{"compound": "C₃H₈CaNO₇P", "space_group": "P2₁", "method": "r²SCAN+rVV10", "distance to the next valence band [eV]": 0.00}
{"compound": "C₁₂H₁₃Cl₃O", "space_group": "P2₁", "method": "r²SCAN+rVV10", "distance to the next valence band [eV]": 0.00}
{"compound": "Mg₂SrBaF₈", "space_group": "I-4", "method": "DFT (r2SCAN)", "distance to the next valence band [eV]": 0.00}
{"compound": "C₁₇H₁₅BrO₄", "space_group": "P-1", "method": "r²SCAN+rVV10", "distance to the next valence band [eV]": 0.04}
{"compound": "TlRb₂CsCl₄", "space_group": "P2/m", "method": "r²SCAN+rVV10", "distance to the next valence band [eV]": 0.59}
{"compound": "WErO₄Br", "space_group": "P-1", "method": "DFT (r2SCAN)", "distance to the next valence band [eV]": 0.52}
{"compound": "C₆H₁₂MgO₁₄P₂", "space_group": "P-1", "method": "r²SCAN+rVV10", "distance to the next valence band [eV]": 0.05}
{"compound": "GaInNa₂Br₄", "space_group": "P2/m", "method": "r²SCAN+rVV10", "distance to the next valence band [eV]": 0.61}
{"compound": "ThCs₂I₅Cl", "space_group": "I4mm", "method": "r²SCAN+rVV10", "distance to the next valence band [eV]": 0.00}
{"compound": "Zr₂La₂O₅Se₂", "space_group": "I4/mmm", "method": "DFT (r2SCAN)", "distance to the next valence band [eV]": 0.00}
{"compound": "Al₂GeO₅", "space_group": "Pnnm", "method": "DFT (r2SCAN)", "distance to the next valence band [eV]": 0.10}
{"compound": "Bi₂BaS₄", "space_group": "P-6", "method": "r²SCAN+rVV10", "distance to the next valence band [eV]": 0.00}